First-principles data

crystal	symmetry	theory	remark	result
K2CaCl4	Pbam	r²SCAN+rVV10	-	hole effective mass along the b axis 2.3 m_e; hole effective mass along the c axis 3.2 m_e; effective mass of holes in the a direction 5.4 m_e
Np(BH4)4	P4_2/nmc	r²SCAN+rVV10 shifted to the HSE06 gap	-	direct absorption edge (α = 1 μm⁻¹) 5.25 eV; theoretical offset of the absorption onset above the band gap 1.41 eV; direct absorption edge (α = 10 μm⁻¹) 5.89 eV; absorption coefficient at 589 nm from direct transitions 0.00 per μm; photovoltaic efficiency limit of a 0.5 μm film from direct optical transitions 0.0 %
La3In2Sn	P-3m1	DFT-r2SCAN	-	electronic density of states N(EF) with SO coupling 0.45 per eV per atom
Na5SnAs3	P2_1/c	DFT-r2SCAN	-	average atomic basin volume of sodium from Bader analysis 10.7 Å³; average atomic basin volume of tin from Bader analysis 24.9 Å³; average atomic basin volume of arsenic from Bader analysis 47.4 Å³
PtAgCuAl	Pmmm	DFT-PBEsol	-	density of states N(E) averaged over approximately EF ± 0.2 eV 0.374 states/eV per atom; average vF 7.044 10⁵ m/s; Voigt–Reuss–Hill shear modulus 50.49 GPa; VRH Young's modulus 137.9 GPa; ν_VRH 0.365; longitudinal wave speed cL in a polycrystal 4.544 km s⁻¹
HfCrGa5	P4/mmm	DFT-r2SCAN	-	modulus of the Cr atomic spin moment with SO coupling 2.60 μB
3R-MoTe2	-	r²SCAN and r²SCAN+rVV10	signs depend on the cell's orientation	electronic term of the EO tensor element r33 2.72 pm/V; electronic term of the EO tensor element r51 0.16 pm/V; electronic term of the EO tensor element r22 -0.19 pm/V; electronic term of the EO tensor element r13 0.07 pm/V
Au3Al3Se5S	Cm	r²SCAN+SOC	-	energy of mixing ΔE_mix (reference states: AuAlS2 and AuAlSe2, both in space group R-3m) 7.144 meV per atom